Calculated properties

| Compound | Space group | Method | Result |
|---|---|---|---|
| BaNi(PO4)2 | P-3 | r²SCAN+U | rms displacement along one axis at 0 K (Ba) 0.038 Å; rms displacement along one axis at 0 K (Ni) 0.033 Å; rms displacement along one axis at 0 K (P) 0.039 Å; rms displacement along one axis at 0 K (O) 0.056 Å |
| Al1 Cr1 S3 | Pnma | r²SCAN | rms displacement along one axis at 0 K (Al) 0.052 Å; rms displacement along one axis at 0 K (Cr) 0.042 Å; rms displacement along one axis at 0 K (S) 0.050 Å |
| Ga1 O6 Pd1 Te1 | C2/c | r²SCAN | rms displacement along one axis at 0 K (Pd) 0.031 Å; rms displacement along one axis at 0 K (Ga) 0.037 Å; rms displacement along one axis at 0 K (Te) 0.028 Å; rms displacement along one axis at 0 K (O) 0.052 Å |
| Ga1 Mg3 Ni2 | Fd$\bar{3}$m | r²SCAN | rms displacement along one axis at 0 K (Mg) 0.057 Å; rms displacement along one axis at 0 K (Ni) 0.044 Å; rms displacement along one axis at 0 K (Ga) 0.041 Å |
| Cs1 Hg1 Se3 Y1 | Cmcm | r²SCAN+rVV10 | rms displacement along one axis at 0 K (Cs) 0.050 Å; rms displacement along one axis at 0 K (Y) 0.043 Å; rms displacement along one axis at 0 K (Hg) 0.042 Å; rms displacement along one axis at 0 K (Se) 0.045 Å |
| morinite (NaCa$_{2}$Al$_{2}$(PO$_{4}$)$_{2}$(OH)F$_{4}$·2H$_{2}$O) | - | r²SCAN | rms displacement along one axis at 0 K (Na) 0.065 Å; rms displacement along one axis at 0 K (Ca) 0.048 Å; rms displacement along one axis at 0 K (Al) 0.044 Å; rms displacement along one axis at 0 K (H) 0.124 Å; rms displacement along one axis at 0 K (P) 0.040 Å; rms displacement along one axis at 0 K (O) 0.058 Å |
| Al1 K2 Na1 P2 | Ibam | r²SCAN+rVV10 | rms displacement along one axis at 0 K (K) 0.066 Å; rms displacement along one axis at 0 K (Na) 0.067 Å; rms displacement along one axis at 0 K (Al) 0.053 Å; rms displacement along one axis at 0 K (P) 0.054 Å |
| Gd5 Lu3 O12 | I2$_{1}$2$_{1}$2$_{1}$ | r²SCAN | rms displacement along one axis at 0 K (Gd) 0.030 Å; rms displacement along one axis at 0 K (Lu) 0.029 Å; rms displacement along one axis at 0 K (O) 0.054 Å |
| Fe1 S5 U2 | C2/c | r²SCAN | rms displacement along one axis at 0 K (Fe) 0.050 Å; rms displacement along one axis at 0 K (U) 0.031 Å; rms displacement along one axis at 0 K (S) 0.051 Å |
| Ag2 Al1 In1 Te4 | I$\bar{4}$ | r²SCAN+rVV10 | rms displacement along one axis at 0 K (Ag) 0.054 Å; rms displacement along one axis at 0 K (In) 0.044 Å; rms displacement along one axis at 0 K (Al) 0.056 Å; rms displacement along one axis at 0 K (Te) 0.043 Å |
| francisite-type YCu$_{3}$O$_{2}$(SeO$_{3}$)$_{2}$Cl | - | r²SCAN | rms displacement along one axis at 0 K (Y) 0.037 Å; rms displacement along one axis at 0 K (Cu) 0.045 Å; rms displacement along one axis at 0 K (Se) 0.038 Å; rms displacement along one axis at 0 K (Cl) 0.081 Å; rms displacement along one axis at 0 K (O) 0.060 Å |
| C1 N1 S1 Tl1 | Pbcm | r²SCAN | rms displacement along one axis at 0 K (Tl) 0.051 Å; rms displacement along one axis at 0 K (C) 0.077 Å; rms displacement along one axis at 0 K (N) 0.095 Å; rms displacement along one axis at 0 K (S) 0.071 Å |